Simulation summary

## monoclinic InAg2Zr [P2/m, no. 10]
BEEF-vdW results
formation enthalpy: -0.05 eV/atom

## orthorhombic Ta2Sr4O9 [Pbcn, no. 60]
DFT (r2SCAN) results
formation enthalpy: -3.19 eV/atom

## hP12-tungsten diboride
SCAN results
formation enthalpy: -0.25 eV/atom

## CsMg4N2As [P4/mmm]
PET-MAD-S 1.6 (machine-learned potential) results
formation enthalpy: -0.58 eV/atom

## trigonal Al2NbZr3C2 [P3m1, no. 156]
revTPSS results
remark: doubtful: it includes the strain energy of another functional's geometry
formation enthalpy: -0.71 eV/atom

## triclinic Be2BCON3 [P1, no. 1]
rev-vdW-DF2 results
formation enthalpy: -1.27 eV/atom

## La5Sn4 [Pnma]
DFT (r2SCAN) results
formation enthalpy: -0.93 eV/atom

## orthorhombic PtScGe [Pnma, no. 62]
DFT (PBEsol) results
formation enthalpy: -1.12 eV/atom